Calculated properties

| Crystal | Symmetry | Method | Remark | ΔE_mix vs. Amm2 NbCr₂C₂N and Amm2 TaCr₂C₂N [meV/atom] |
|---|---|---|---|---|
| TaNbCr4C4N2 | Imm2 | r²SCAN+rVV10 | doubtful: it includes the strain energy of another functional's geometry | 0.282 |